Q: What does OFR2 give for orthorhombic Mg$_5$SSe$_4$ (Immm, no. 71)?
A: The conventional cell volume is 387.2 Å³, the number of formula units Z is 2 and the volume per atom is 19.36 Å³.